Simulation summary

According to r2SCAN, Na₃(O₂)₂ [P4̄m2] has a largest local moment of 0.18 μ_B, a magnetization of 0.13 T, an absolute value of the spin polarization at E_F of 100 % and a ferromagnetic stabilization energy relative to the lowest competing magnetic order of 1 meV per magnetic atom.

According to r2SCAN+U, NaMn₂CrO₆ [P6₃/mcm] (remark: the magnetic order is undecided) has a largest local moment of 2.75 μ_B, a magnetization of 0.84 T and a ferromagnetic stabilization energy relative to the lowest competing magnetic order of 0.0 meV per magnetic atom.